LiCa2CoN2 in Pmmm by DFT (r2SCAN) → density 3.15 g/cm³, cohesive energy 4.09 eV/atom